First-principles data

Crystal & Symmetry & Case & Theory & Result & experiment \\
\hline
ScAlN2 & I41/amd & +1.5% biaxial strain in the (001) plane & DFT-PBEsol & theoretical minimum vertical band gap 0.933 eV & - \\
PbSc$_{2}$ZrO$_{6}$ & R32, no. 155 & - & QSGW & theoretical minimum vertical band gap 4.442 eV & - \\
double perovskite LiLa$_{2}$NbO$_{6}$ & - & +3% [001]/[010] shear strain & DFT-HSE06 & theoretical minimum vertical band gap 5.196 eV; strain-induced change in total energy 2.453 meV atom⁻¹; shearing stress 2.032 GPa & - \\
Ba2CdB2O6 & C2/m & +2% uniaxial strain along [010] & evGW0@r2SCAN & theoretical minimum vertical band gap 5.629 eV & - \\
Rb$_{2}$Ag$_{2}$HfSe$_{4}$ & C222, no. 21 & - & evGW0@PBEsol & theoretical minimum vertical band gap 3.174 eV & - \\
magnesium cyanamide & R$\bar{3}$m, no. 166 & (11$\bar{2}$0) facet, thickness t = 8.2 Å & DFT-PBEsol & theoretical minimum vertical band gap 3.469 eV & - \\
AlBiTe & Pnma, no. 62 & - & evGW0@PBEsol & theoretical minimum vertical band gap 1.630 eV; median ħω of optical transitions 3.879 eV & - \\
CdPb$_{4}$S$_{2}$Se$_{3}$ & Imm2, no. 44 & in the CdHg$_{4}$S$_{2}$Se$_{3}$ lattice & DFT-HSE06 & theoretical minimum vertical band gap 0.352 eV & - \\
InBiS$_{2}$ & R3m, no. 160 & - & DFT-HSE06 & theoretical minimum vertical band gap 1.230 eV; directional harmonic mean hole mass ⟨1/m$_{h}$*⟩⁻¹ 0.806 m0 & - \\
silver gallium sulfide & I$\bar{4}$2d, no. 122 & in the AgInS$_{2}$ lattice & TPSSh & theoretical minimum vertical band gap 1.564 eV & unstrained AgGaS2 (I-42d): band gap 2.75 eV (298 K) \\
MgSnBi2 & I-42d & (110) surface, 14.2 Å film & HSEsol & theoretical minimum vertical band gap 0.653 eV & - \\
ordered Ge$_{1.5}$Si$_{1.5}$N$_{4}$ & C2, no. 5 & in the Sn$_{3}$Si$_{3}$N$_{8}$ lattice & GLLB-SC & theoretical minimum vertical band gap 2.739 eV & - \\
Ba$_{2}$Au$_{2}$Te$_{2}$Se & C2/m, no. 12 & - & DFT-r2SCAN & theoretical minimum vertical band gap 1.044 eV & - \\
UCdO4 & Cmmm & +2.4% uniaxial strain along [001] & HISS & theoretical minimum vertical band gap 4.709 eV & - \\
In2F3 & C2/m & +1.5% biaxial strain in the (001) plane, other dimensions held & DFT-HSE06 & theoretical minimum vertical band gap 2.991 eV; strain-induced change in total energy 1.594 meV atom⁻¹; mean in-plane stress σ$_{∥}$ (positive = tensile) 1.221 GPa & - \\
ordered Mg$_{0.4}$Cd$_{0.6}$S & R3m, no. 160 & +1.5% biaxial strain parallel to (0001) & DFT-HSE06 & theoretical minimum vertical band gap 2.678 eV & - \\